Computed values

* Ra2HfWO6 [I4/mmm]: harmonic phonons (r2SCAN+U, with PBEsol+U's Born charges) high-to-low edge ratio of the lowest vibrational band gap in r2SCAN with a Hubbard U correction (1 if no gap exists) 1.05, zero-point energy (r2SCAN+U) 53.1 meV atom⁻¹, phonon entropy at 298 K calculated with r²SCAN+U 250 J/(mol K), phonon heat capacity at 298 K in the harmonic approximation (r2SCAN+U) 207 J/(mol K)
* LaCrF6 [R-3]: harmonic phonons (r2SCAN+U, with PBE+U's Born charges) high-to-low edge ratio of the lowest vibrational band gap in r2SCAN with a Hubbard U correction (1 if no gap exists) 1.08, zero-point energy (r2SCAN+U) 54.3 meV atom⁻¹, phonon entropy at 298 K calculated with r²SCAN+U 184.8 J/(mol K), phonon heat capacity at 298 K in the harmonic approximation (r2SCAN+U) 165.6 J/(mol K)
* Sr2MnFeO6 [Fm-3m]: r2SCAN+U, harmonic high-to-low edge ratio of the lowest vibrational band gap in r2SCAN with a Hubbard U correction (1 if no gap exists) 1.11, zero-point energy (r2SCAN+U) 53.5 meV atom⁻¹, phonon entropy at 298 K calculated with r²SCAN+U 221 J/(mol K)
* Mn2O(SO4) [I41/amd]: harmonic phonons (r2SCAN+U, with PBEsol+U's Born charges) high-to-low edge ratio of the lowest vibrational band gap in r2SCAN with a Hubbard U correction (1 if no gap exists) 1.12, zero-point energy (r2SCAN+U) 78.9 meV atom⁻¹, phonon entropy at 298 K calculated with r²SCAN+U 168.0 J/(mol K), phonon heat capacity at 298 K in the harmonic approximation (r2SCAN+U) 141.6 J/(mol K)
* LuTiO3 perovskite: r2SCAN+U, harmonic high-to-low edge ratio of the lowest vibrational band gap in r2SCAN with a Hubbard U correction (1 if no gap exists) 1, zero-point energy (r2SCAN+U) 62.2 meV atom⁻¹, phonon entropy at 298 K calculated with r²SCAN+U 101.5 J/(mol K)
* Li3NiMoO5 [P-1]: harmonic phonons (r2SCAN+U, with PBEsol+U's Born charges) high-to-low edge ratio of the lowest vibrational band gap in r2SCAN with a Hubbard U correction (1 if no gap exists) 1, zero-point energy (r2SCAN+U) 66.8 meV atom⁻¹, phonon entropy at 298 K calculated with r²SCAN+U 173 J/(mol K), phonon heat capacity at 298 K in the harmonic approximation (r2SCAN+U) 192 J/(mol K)
* ZnFe7O8 [P-1]: harmonic phonons (r2SCAN+U, with PBEsol+U's Born charges) high-to-low edge ratio of the lowest vibrational band gap in r2SCAN with a Hubbard U correction (1 if no gap exists) 1, zero-point energy (r2SCAN+U) 52.9 meV atom⁻¹, phonon entropy at 298 K calculated with r²SCAN+U 352 J/(mol K), phonon heat capacity at 298 K in the harmonic approximation (r2SCAN+U) 336 J/(mol K)
* rock-salt MnO: harmonic phonons (r2SCAN+U, with PBEsol+U's Born charges) high-to-low edge ratio of the lowest vibrational band gap in r2SCAN with a Hubbard U correction (1 if no gap exists) 1, zero-point energy (r2SCAN+U) 49.6 meV atom⁻¹, phonon entropy at 298 K calculated with r²SCAN+U 46.0 J/(mol K), phonon heat capacity at 298 K in the harmonic approximation (r2SCAN+U) 42.8 J/(mol K) [experimental value: standard entropy = 60 J/(mol K) (cubic, 298 K), heat capacity = 44.77 J/(mol K) (298.15 K)]
* CeMgF6 [P21/c]: r2SCAN+U, harmonic high-to-low edge ratio of the lowest vibrational band gap in r2SCAN with a Hubbard U correction (1 if no gap exists) 1.41, zero-point energy (r2SCAN+U) 47.1 meV atom⁻¹, phonon entropy at 298 K calculated with r²SCAN+U 220.8 J/(mol K)
* Li3Ni5FeO9 [Imm2]: r2SCAN+U, harmonic high-to-low edge ratio of the lowest vibrational band gap in r2SCAN with a Hubbard U correction (1 if no gap exists) 1.09, zero-point energy (r2SCAN+U) 61.9 meV atom⁻¹, phonon entropy at 298 K calculated with r²SCAN+U 317 J/(mol K)
* MgMn2O4 [I41/amd], element: Mn: harmonic phonons (r2SCAN+U, with PBE+U's Born charges) high-to-low edge ratio of the lowest vibrational band gap in r2SCAN with a Hubbard U correction (1 if no gap exists) 1, zero-point energy (r2SCAN+U) 71.5 meV atom⁻¹, phonon entropy at 298 K calculated with r²SCAN+U 113.4 J/(mol K), phonon heat capacity at 298 K in the harmonic approximation (r2SCAN+U) 129.5 J/(mol K), centroid of the Mn partial vibrational DOS (r2SCAN+U) 280 cm-1, single-axis r.m.s. atomic displacement √⟨u²⟩ of Mn at T = 298 K (r2SCAN with Hubbard U) 0.067 angstrom
* Li2CoO3 [C2/m]: harmonic phonons (r2SCAN+U, with PBEsol+U's Born charges) high-to-low edge ratio of the lowest vibrational band gap in r2SCAN with a Hubbard U correction (1 if no gap exists) 1, zero-point energy (r2SCAN+U) 78.3 meV atom⁻¹, phonon entropy at 298 K calculated with r²SCAN+U 79.2 J/(mol K), phonon heat capacity at 298 K in the harmonic approximation (r2SCAN+U) 106.2 J/(mol K)